Formula  Space group  Case  Method  Remark  Result
In0.3125Al0.6875N/GaN on ZnO(0001)  -  -  HSE06+SOC  -  conduction band offset of the second layer with respect to the first layer 0.085 eV; theoretical Eg(second layer) 3.036 eV
Mg3Si2Te6  P-31c  -  r²SCAN+rVV10  -  volume per atom 28.8 Å3/atom
K4PbO4  P-1  -  r2SCAN meta-GGA  -  K 3p PDOS per atom integrated over occupied states 6.0; normalized first moment of the occupied K 3p projected density of states about the VBM -12.02 eV; Pb 6s PDOS per atom integrated over occupied states 1.2; normalized first moment of the occupied Pb 6s projected density of states about the VBM -6.79 eV; Pb 6p PDOS per atom integrated over occupied states 1.1; normalized first moment of the occupied Pb 6p projected density of states about the VBM -1.79 eV
FeAl(BO3)2  R-3  -  HSE06 hybrid DFT  -  theoretical minimum direct band gap 3.82 eV
SrLa2Sb2  P4/mbm  -  r²SCAN+rVV10  -  zz component of the La electric-field-gradient tensor in its principal axis system -9.17 ×10²¹ V/m²; magnitude of CQ(La) 45.7 MHz; highest-frequency La NQR line 9.33 MHz
ordered Cs0.5K0.5GaI4  R-3  -  r²SCAN+rVV10  -  Cs 5p PDOS per atom integrated over occupied states 6.0; normalized first moment of the occupied Cs 5p projected density of states about the VBM -7.20 eV; K 3p PDOS per atom integrated over occupied states 6.0; normalized first moment of the occupied K 3p projected density of states about the VBM -12.80 eV; Ga 4s PDOS per atom integrated over occupied states 1.1; normalized first moment of the occupied Ga 4s projected density of states about the VBM -6.62 eV
BeAu2I3Br  Cm  -  PBE0  -  theoretical electronic band gap 2.92 eV
Ni2GaSb  P-6m2  -  r2SCAN meta-GGA  -  ρ 8.271 g/cm³; mean NN distance 2.465 Å; lattice parameter a 3.805 Å; c lattice constant 4.945 Å; average Ga-site bond length (6 nearest neighbors) 2.505 Å
sodium gallate (NaGaO2)  I-42d  -1% isotropic strain within the (100) plane  DFT-LDA  -  strain-induced change in total energy 1.236 meV atom⁻¹; average in-plane stress (σxx + σyy)/2 (tensile > 0) -1.404 GPa
CrNiPt2  P4/mmm  -  r2SCAN meta-GGA  -  Cr 3d PDOS at EF (states/eV/Cr atom) 0.94; Ni 3d PDOS at EF (states/eV/Ni atom) 0.86; Pt 5d PDOS at EF (states/eV/Pt atom) 0.45
VRh  Cmmm  -3% isotropic strain within the (001) plane  MGGAC  -  near-Fermi-level density of states (DOS, window half-width ≈ 0.2 eV) 0.527 states/eV per atom; Fermi-surface average of vF 3.192 10⁵ m/s
silver aluminum diselenide (AgAlSe2)  P4_2/m  -  r²SCAN+rVV10  without LO-TO splitting  highest phonon wavenumber at q = 0 (without LO–TO splitting) 438 1/cm
LaRhAs  I4_1md  -1.5% isotropic strain within the (001) plane  r2SCAN meta-GGA  -  perpendicular strain ε⊥ along the (001) normal 1.774 %
SrIrSn  P4/nmm  -  SevenNet-l3i5 (machine-learned potential)  -  ΔEf -0.54 eV per atom
CsRh2Sb2  I4/mmm  (001) facet  r²SCAN+rVV10  -  specific surface energy 0.43 J m-2
Eu3(BO3)2F3  C2/c  -  r2SCAN meta-GGA  -  saturation magnetisation μ_0M_s 1.27 T
YRu2Ga3  Cmcm  -  r2SCAN meta-GGA  -  zz component of the Y electric-field-gradient tensor in its principal axis system -6.68 ×10²¹ V/m²; asymmetry parameter of the electric field gradient at Y 0.08; zz component of the Ru electric-field-gradient tensor in its principal axis system -7.89 ×10²¹ V/m²; asymmetry parameter of the electric field gradient at Ru 0.85; magnitude of CQ(Ru) 87.8 MHz; highest-frequency Ru NQR line 23.8 MHz
Mg3Pd4Al2  P-3m1  -  N12  -  near-Fermi-level density of states (DOS, window half-width ≈ 0.4 eV) 0.379 states/eV per atom
Mg3Al2P4  C2/c  under 6 GPa  AM05  -  theoretical electronic band gap 1.14 eV
Ti4Au3  I4/mmm  -  GAM  -  near-Fermi-level density of states (DOS, window half-width ≈ 0.2 eV) 0.656 states/eV per atom
U2Cu4As5  I4/mmm  -  DFT (PBEsol)  -  lattice parameter a 3.938 Å; c lattice constant 23.82 Å; ρ 9.933 g/cm³; mean NN distance 2.584 Å
Na6ZnF8  Fm-3m  -  r2SCAN meta-GGA  -  shear modulus 30.0 GPa; Young's modulus E 74.6 GPa; Poisson ratio 0.24; ρ 3.07 g/cm³; bulk modulus (K) 48.3 GPa; universal elastic anisotropy index 0.14
ScZr4Ru  C2/m  -  r2SCAN meta-GGA  -  intensity reflection coefficient at 450 nm 57 %; intensity reflection coefficient at 550 nm 53 %; intensity reflection coefficient at 633 nm 58 %; intensity reflection coefficient at 650 nm 58 %
AgZn2  C2/m  -  r2SCAN meta-GGA  -  lightness (L*) 84; redness (a*) 3; CIELAB b* -4; colour coordinate C* (CIELAB) 5
Zn2SnTe4  I-42m  -  PBE0  -  theoretical direct band gap 2.131 eV
AlTa2O6  P42/mnm  (001) surface, ending in TaO2 over AlO2  r2SCAN meta-GGA  -  shift of the outer Ta atoms toward the vacuum, relative to the slab midplane -0.24 Å; shift of the outer O atoms toward the vacuum, relative to the slab midplane 0.28 Å
RbCd4As2P  R-3m  -  r²SCAN+rVV10  -  ⟨q_Bader⟩(Rb) 0.76 e; ⟨q_Bader⟩(Cd) 0.54 e; ⟨q_Bader⟩(As) -0.91 e; ⟨q_Bader⟩(P) -1.07 e
Ba2TeCl2  P-3m1  -  HSEsol  -  theoretical electronic band gap 3.65 eV
Heusler Cu2HfAl  -  -  r2SCAN meta-GGA  -  magnetization M 0.00 μ_B/atom
K3Na4Hg4  Immm  -  r2SCAN meta-GGA  -  N(EF) 0.37 per eV per atom
VWO4  I4_1md  -  r²SCAN+U  -  ab-plane hole mass 1.7 mₑ; effective mass of holes in the c direction 4.8 mₑ
ordered Ba0.5Sr0.5Ga2O4  Imm2  -  r2SCAN meta-GGA  -  u_rms(Ga) along a at 298 K 0.081 Å; square root of the b-axis mean-square displacement of Ga at 298 K 0.074 Å; Ga c-axis RMS displacement at 298 K 0.079 Å; u_rms(O) along a at 298 K 0.110 Å; square root of the b-axis mean-square displacement of O at 298 K 0.102 Å; O c-axis RMS displacement at 298 K 0.103 Å